Computed values

YRb2SbTe4 (P2/m) | optB88-vdW | unit-cell volume (8 atoms): 302.7 Å³ | volume per atom: 37.84 Å³